DFT results

Formula, Theory, Remark, Valence band lineup (film measured from the substrate) [eV], Conduction band lineup (film measured from the substrate) [eV]
tetragonal ZnSiAs2 (110)/cubic GaAs (110) junction, r2SCAN+rVV10 with HSE06 band edges, not checked against measurements, -0.16, 0.22